Simulation summary

Formula & Case & Functional & Remark & Result \\
\hline
R-3c LaCuO3(01-12) on R-3 CaSnO3(10-14) & - & r2SCAN+rVV10 with HSE06 band edges & this method failed a lab check: a barrier's change between two metals on one substrate & n-SBH 2.35 eV; p-SBH 2.45 eV \\
orthorhombic MoP$_{2}$ (010) contact on cubic BP (100) & - & r2SCAN+rVV10 with HSE06 band edges & this method failed a lab check: a barrier's change between two metals on one substrate & n-SBH 1.12 eV; p-SBH 0.83 eV \\
ErAu2 on β-Ga2O3(001) & - & r2SCAN with HSE06 band edges & this method failed its lab check; 4f levels left out & n-SBH -0.16 eV; p-SBH 4.35 eV \\
CrB-type NiB (111) contact on tetragonal AgLaOS (103) & - & r2SCAN+rVV10 with HSE06 band edges & this method failed a lab check: a barrier's change between two metals on one substrate & n-SBH 0.902 eV; p-SBH 1.49 eV \\
interstitial F at the TiSi(001)/Si(111) interface & 1.95×10¹⁴ per cm² & HSE06 & another sort of site lies lower; an idealized interface; the same calculation in r2SCAN failed its lab check & n-type SBH 0.07 eV; p-type Schottky barrier height 1.08 eV \\
face-centered cubic Au (111) contact on orthorhombic YF$_{3}$ (010) & - & r2SCAN+rVV10 with HSE06 band edges & this method failed a lab check: a barrier's change between two metals on one substrate & n-SBH 4.34 eV; p-SBH 5.98 eV \\
trigonal Ni$_{2}$In$_{3}$ (0001) contact on tetragonal BaSe$_{3}$ (100) & - & r2SCAN+rVV10 with HSE06 band edges & this method failed a lab check: a barrier's change between two metals on one substrate & n-SBH 1.56 eV; p-SBH 0.29 eV \\
P-62m Pt2Ge(10-11) on P63mc AlN(10-10) & - & r2SCAN+rVV10 with HSE06 band edges & this method failed a lab check: a barrier's change between two metals on one substrate & n-SBH 2.92 eV; p-SBH 2.73 eV \\
face-centered cubic Au (111) contact on tetragonal FeGa$_{3}$ (111) & - & r2SCAN+rVV10 with HSE06 band edges & this method failed a lab check: a barrier's change between two metals on one substrate & n-SBH 0.557 eV; p-SBH 0.363 eV \\
cubic LaRu$_{2}$ (111) contact on rhombohedral MoS$_{2}$ (0001) & - & r2SCAN+rVV10 with HSE06 band edges & this method failed a lab check: a barrier's change between two metals on one substrate & n-SBH 0.38 eV; p-SBH 1.03 eV \\
Ni$_{2}$In$_{3}$ on an AlN (000$\bar{1}$) substrate & - & r2SCAN with HSE06 band edges & this method failed its lab check & n-SBH 3.41 eV; p-SBH 2.19 eV \\
tetragonal CrO$_{2}$ (100) contact on tetragonal GeO$_{2}$ (100) & - & r2SCAN+rVV10 with HSE06 band edges & this method failed a lab check: a barrier's change between two metals on one substrate & n-SBH 2.28 eV; p-SBH 1.47 eV \\
CuPd (110)–AlN (10$\bar{1}$0) interface & - & r2SCAN+rVV10 with HSE06 band edges & - & n-SBH 3.46 eV \\
rhombohedral Pt$_{3}$Te$_{4}$ (0001) contact on orthorhombic Ba$_{2}$PdF$_{6}$ (111) & - & r2SCAN+rVV10 with HSE06 band edges & this method failed a lab check: a barrier's change between two metals on one substrate & n-SBH 2.44 eV; p-SBH 1.58 eV \\
orthorhombic ScSi (010) contact on orthorhombic Sc$_{2}$Te$_{3}$ (001) & - & r2SCAN+rVV10 with HSE06 band edges & this method failed a lab check: a barrier's change between two metals on one substrate & n-SBH 0.11 eV; p-SBH 0.22 eV \\
single-layer PtS$_{2}$ in contact with NiTe$_{2}$ & - & r2SCAN+rVV10 with HSE06 band edges & this method failed a lab check: a barrier's change between two contacts, against spectra & n-SBH 0.681 eV; p-SBH 1.969 eV \\